formula, space group, case, theory, result
MgAl2Te3Se, "P1, triclinic", n-type conduction, HSE06 with spin–orbit coupling, Seebeck coefficient S at T = 900 K and doping concentration 1e+18 cm⁻³ -625 μV K⁻¹; Seebeck coefficient S at T = 900 K and doping concentration 1e+19 cm⁻³ -429 μV K⁻¹; Seebeck coefficient S at T = 900 K and doping concentration 1e+20 cm⁻³ -254 μV K⁻¹; Seebeck coefficient S at T = 900 K and doping concentration 1e+21 cm⁻³ -120 μV K⁻¹
Ti12MoSn3, "Pmmm, orthorhombic", -, r2SCAN, density of states at the Fermi level with spin-orbit coupling 0.72 per eV per atom